DFT results

Formula & Space group & Functional & {001} Wulff area fraction [%] \\
\hline
CuCd2BSe4 & I-42m & r2SCAN+rVV10 & 0.0 \\